HSE06 + SOC predicts that holes in Cu3VTe3S [R3m] has a maximum S²σ/τ at room temperature of 5.5 ×10¹⁰ W/(m K² s), a maximum S²σ/τ at 600 K of 17 ×10¹⁰ W/(m K² s) and a maximum S²σ/τ at 900 K of 29 ×10¹⁰ W/(m K² s).
HSE06 + SOC gives holes in Cu2InBSe4 [I-4] a maximum S²σ/τ at room temperature for abs(S) ≥ 100 μV/K of 11 ×10¹⁰ W/(m K² s).
r2SCAN + SOC predicts that holes in K2ZnSi2O6 [C2221] (remark: The holes are so heavy that they may hop rather than move in bands, which the calculation assumes) has a maximum S²σ/τ at room temperature of 9.2 ×10¹⁰ W/(m K² s), a maximum S²σ/τ at 600 K of 11 ×10¹⁰ W/(m K² s) and a maximum S²σ/τ at 900 K of 11 ×10¹⁰ W/(m K² s).
r2SCAN + SOC predicts that holes in La2MgZnS5 [Cmc21] has a maximum S²σ/τ at room temperature of 7.1 ×10¹⁰ W/(m K² s) and a maximum S²σ/τ at 600 K of 17 ×10¹⁰ W/(m K² s).
HSE06 + SOC gives holes in Ga3AsTe2Se [Cm] a maximum S²σ/τ at room temperature for abs(S) ≥ 100 μV/K of 4.5 ×10¹⁰ W/(m K² s).
r2SCAN + SOC predicts that holes in tetragonal Rb2KInF6 (remark: The holes are so heavy that they may hop rather than move in bands, which the calculation assumes) has a maximum S²σ/τ at room temperature of 20 ×10¹⁰ W/(m K² s), a maximum S²σ/τ at 600 K of 17 ×10¹⁰ W/(m K² s) and a maximum S²σ/τ at 900 K of 14 ×10¹⁰ W/(m K² s).
HSE06 + SOC predicts that holes in Ag2InBS4 [I-4] has a maximum S²σ/τ at room temperature of 16 ×10¹⁰ W/(m K² s), a maximum S²σ/τ at 600 K of 43 ×10¹⁰ W/(m K² s) and a maximum S²σ/τ at 900 K of 58 ×10¹⁰ W/(m K² s).
r2SCAN + SOC predicts that holes in CaBiCuS3 [P21/m] (remark: The undoped crystal's own electrons and holes change the coefficient by 10 μV/K or more up to 10¹⁹ per cm³ at 600 K and up to 10²⁰ at 900 K, and the second set's often at heavier doping and lower temperature too. Those values, of which some even have their sign reversed, hang on the gap, and on giving electrons and holes the same relaxation time. r2SCAN usually makes a gap too narrow. HSE06 gives these bands a gap of 1.22 eV) has a maximum S²σ/τ at room temperature of 13 ×10¹⁰ W/(m K² s), a maximum S²σ/τ at 600 K of 15 ×10¹⁰ W/(m K² s) and a maximum S²σ/τ at 900 K of 16 ×10¹⁰ W/(m K² s).
r2SCAN + SOC predicts that holes in Ba2AgBi [Fm-3m] (remark: The undoped crystal's own electrons and holes change the coefficient by 10 μV/K or more up to 10¹⁸ per cm³ at 300 K, up to 10¹⁹ at 600 K and up to 10²⁰ at 900 K, and the second set's often at heavier doping and lower temperature too. Those values, of which some even have their sign reversed, hang on the gap, and on giving electrons and holes the same relaxation time. r2SCAN usually makes a gap too narrow. HSE06 gives these bands a gap of 0.23 eV) has a maximum S²σ/τ at room temperature for abs(S) ≥ 100 μV/K of 18 ×10¹⁰ W/(m K² s) and a maximum S²σ/τ at 600 K for abs(S) ≥ 100 μV/K of 63 ×10¹⁰ W/(m K² s).
HSE06 + SOC predicts that electrons in Ba2YInSe5 [Cmc21] has a maximum S²σ/τ at 600 K for abs(S) ≥ 100 μV/K of 7.3 ×10¹⁰ W/(m K² s).
HSE06 + SOC gives electrons in Ga5P3Se3 [Pmm2] a maximum S²σ/τ at room temperature for abs(S) ≥ 100 μV/K of 3.0 ×10¹⁰ W/(m K² s) and a maximum S²σ/τ at 600 K for abs(S) ≥ 100 μV/K of 42 ×10¹⁰ W/(m K² s).
hybrid DFT (HSE06) predicts that electrons in ordered Hf0.875Ti0.125O2 [P-1] (remark: The electrons are so heavy that they may hop rather than move in bands, which the calculation assumes) has a maximum S²σ/τ at room temperature of 1.4 ×10¹⁰ W/(m K² s), a maximum S²σ/τ at 600 K of 1.3 ×10¹⁰ W/(m K² s) and a maximum S²σ/τ at 900 K of 1.2 ×10¹⁰ W/(m K² s).
r2SCAN + SOC gives holes in C2H5KN3O4PS [P-1] (remark: The holes are so heavy that they may hop rather than move in bands, which the calculation assumes) a maximum S²σ/τ at room temperature of 2.0 ×10¹⁰ W/(m K² s), a maximum S²σ/τ at 600 K of 1.5 ×10¹⁰ W/(m K² s) and a maximum S²σ/τ at 900 K of 1.3 ×10¹⁰ W/(m K² s).
r2SCAN + SOC predicts that electrons in Cu4SiP8 [I41/a] has a maximum S²σ/τ at room temperature of 25 ×10¹⁰ W/(m K² s), a maximum S²σ/τ at 600 K of 48 ×10¹⁰ W/(m K² s) and a maximum S²σ/τ at 900 K of 60 ×10¹⁰ W/(m K² s).
HSE06 + SOC predicts that electrons in beta-Ga2Se3 [Cc] has a maximum S²σ/τ at room temperature of 6.2 ×10¹⁰ W/(m K² s), a maximum S²σ/τ at 600 K of 19 ×10¹⁰ W/(m K² s) and a maximum S²σ/τ at 900 K of 35 ×10¹⁰ W/(m K² s).
r2SCAN + SOC predicts that electrons in Cu3AsSe2S2 [C2] (remark: The undoped crystal's own electrons and holes change the coefficient by 10 μV/K or more up to 10²⁰ per cm³ at 300 K, up to 10²¹ at 600 K and up to 10²¹ at 900 K, and the second set's often at heavier doping and lower temperature too. Those values, of which some even have their sign reversed, hang on the overlap, and on giving electrons and holes the same relaxation time. r2SCAN can close a real gap. HSE06 gives these bands a gap of 0.21 eV) has a maximum S²σ/τ at room temperature of 2.1 ×10¹⁰ W/(m K² s), a maximum S²σ/τ at 600 K of 4.3 ×10¹⁰ W/(m K² s) and a maximum S²σ/τ at 900 K of 2.2 ×10¹⁰ W/(m K² s).
HSE06 + SOC gives electrons in Sr3CrN3 [P63/m] a maximum S²σ/τ at room temperature of 0.69 ×10¹⁰ W/(m K² s), a maximum S²σ/τ at 600 K of 0.61 ×10¹⁰ W/(m K² s) and a maximum S²σ/τ at 900 K of 0.65 ×10¹⁰ W/(m K² s).
r2SCAN + SOC predicts that electrons in Sc2TiRh5B2 [P4/mbm] (remark: The undoped crystal's own electrons and holes change the coefficient by 10 μV/K or more up to 10²¹ per cm³ at 300 K, up to 10²¹ at 600 K and up to 10²¹ at 900 K, and the second set's often at heavier doping and lower temperature too. Those values hang on the overlap, and on giving electrons and holes the same relaxation time. r2SCAN can close a real gap) has a maximum S²σ/τ at room temperature of 0.81 ×10¹⁰ W/(m K² s), a maximum S²σ/τ at 600 K of 2.1 ×10¹⁰ W/(m K² s) and a maximum S²σ/τ at 900 K of 3.3 ×10¹⁰ W/(m K² s).
HSE06 + SOC gives electrons in Cu2CdSiTeSe3 [Cm] a maximum S²σ/τ at room temperature of 2.2 ×10¹⁰ W/(m K² s), a maximum S²σ/τ at 600 K of 8.4 ×10¹⁰ W/(m K² s) and a maximum S²σ/τ at 900 K of 18 ×10¹⁰ W/(m K² s).
HSE06 + SOC predicts that electrons in Ba4Ta2WO12 [R3m] has a maximum S²σ/τ at room temperature of 4.9 ×10¹⁰ W/(m K² s), a maximum S²σ/τ at 600 K of 12 ×10¹⁰ W/(m K² s) and a maximum S²σ/τ at 900 K of 22 ×10¹⁰ W/(m K² s).
HSE06 + SOC predicts that electrons in Sr2ZnPN [P21/m] has a maximum S²σ/τ at room temperature of 14 ×10¹⁰ W/(m K² s), a maximum S²σ/τ at 600 K of 31 ×10¹⁰ W/(m K² s) and a maximum S²σ/τ at 900 K of 45 ×10¹⁰ W/(m K² s).
r2SCAN + SOC predicts that holes in CsCu2Br3 [Cmcm] has a maximum S²σ/τ at room temperature of 5.2 ×10¹⁰ W/(m K² s), a maximum S²σ/τ at 600 K of 8.1 ×10¹⁰ W/(m K² s) and a maximum S²σ/τ at 900 K of 8.6 ×10¹⁰ W/(m K² s).
r2SCAN + SOC gives holes in MgHfN2 [I41/amd] a maximum S²σ/τ at room temperature of 7.4 ×10¹⁰ W/(m K² s), a maximum S²σ/τ at 600 K of 27 ×10¹⁰ W/(m K² s) and a maximum S²σ/τ at 900 K of 56 ×10¹⁰ W/(m K² s).
hybrid DFT (HSE06) gives holes in Li3DySb2 [P-3m1] a maximum S²σ/τ at room temperature of 3.7 ×10¹⁰ W/(m K² s), a maximum S²σ/τ at 600 K of 13 ×10¹⁰ W/(m K² s) and a maximum S²σ/τ at 900 K of 28 ×10¹⁰ W/(m K² s).
HSE06 + SOC gives electrons in Zr3SiO8 [I-42m] a maximum S²σ/τ at room temperature of 16 ×10¹⁰ W/(m K² s), a maximum S²σ/τ at 600 K of 31 ×10¹⁰ W/(m K² s) and a maximum S²σ/τ at 900 K of 36 ×10¹⁰ W/(m K² s).
r2SCAN + SOC gives holes in SrZnOSe [P63mc] a maximum S²σ/τ at room temperature for abs(S) ≥ 100 μV/K of 4.4 ×10¹⁰ W/(m K² s).
HSE06 + SOC gives electrons in Sn4SeS3 [Pm] a maximum S²σ/τ at room temperature for abs(S) ≥ 100 μV/K of 4.4 ×10¹⁰ W/(m K² s) and a maximum S²σ/τ at 600 K for abs(S) ≥ 100 μV/K of 36 ×10¹⁰ W/(m K² s).
r2SCAN + SOC predicts that electrons in Ca3AsN [Pm-3m] (remark: The undoped crystal's own electrons and holes change the coefficient by 10 μV/K or more up to 10¹⁸ per cm³ at 900 K, and the second set's often at heavier doping and lower temperature too. Those values hang on the gap, and on giving electrons and holes the same relaxation time. r2SCAN usually makes a gap too narrow. HSE06 gives these bands a gap of 1.44 eV) has a maximum S²σ/τ at room temperature of 5.6 ×10¹⁰ W/(m K² s), a maximum S²σ/τ at 600 K of 15 ×10¹⁰ W/(m K² s) and a maximum S²σ/τ at 900 K of 28 ×10¹⁰ W/(m K² s).
r2SCAN + SOC predicts that holes in Ba4MgSi2N6 [Fddd] has a maximum S²σ/τ at room temperature of 22 ×10¹⁰ W/(m K² s), a maximum S²σ/τ at 600 K of 30 ×10¹⁰ W/(m K² s) and a maximum S²σ/τ at 900 K of 32 ×10¹⁰ W/(m K² s).
r2SCAN + SOC predicts that holes in SrSnTe2 [P4/mmm] (remark: The undoped crystal's own electrons and holes change the coefficient by 10 μV/K or more up to 10¹⁸ per cm³ at 600 K and up to 10¹⁹ at 900 K, and the second set's often at heavier doping and lower temperature too. Those values hang on the gap, and on giving electrons and holes the same relaxation time. r2SCAN usually makes a gap too narrow. HSE06 gives these bands a gap of 0.50 eV) has a maximum S²σ/τ at room temperature of 14 ×10¹⁰ W/(m K² s), a maximum S²σ/τ at 600 K of 44 ×10¹⁰ W/(m K² s) and a maximum S²σ/τ at 900 K of 88 ×10¹⁰ W/(m K² s).
r2SCAN + SOC gives holes in Na2AuBi [Cmcm] (remark: The undoped crystal's own electrons and holes change the coefficient by 10 μV/K or more up to 10¹⁸ per cm³ at 300 K, up to 10¹⁹ at 600 K and up to 10²⁰ at 900 K, and the second set's often at heavier doping and lower temperature too. Those values hang on the gap, and on giving electrons and holes the same relaxation time. r2SCAN usually makes a gap too narrow. HSE06 gives these bands a gap of 0.39 eV) a maximum S²σ/τ at room temperature of 17 ×10¹⁰ W/(m K² s), a maximum S²σ/τ at 600 K of 40 ×10¹⁰ W/(m K² s) and a maximum S²σ/τ at 900 K of 61 ×10¹⁰ W/(m K² s).
r2SCAN + SOC gives holes in ordered In0.5Al0.5Te [I4/mcm] (remark: The undoped crystal's own electrons and holes change the coefficient by 10 μV/K or more up to 10¹⁹ per cm³ at 300 K, up to 10¹⁹ at 600 K and up to 10²⁰ at 900 K, and the second set's often at heavier doping and lower temperature too. Those values hang on the gap, and on giving electrons and holes the same relaxation time. r2SCAN usually makes a gap too narrow. HSE06 gives these bands a gap of 0.18 eV) a maximum S²σ/τ at room temperature of 6.9 ×10¹⁰ W/(m K² s), a maximum S²σ/τ at 600 K of 14 ×10¹⁰ W/(m K² s) and a maximum S²σ/τ at 900 K of 20 ×10¹⁰ W/(m K² s).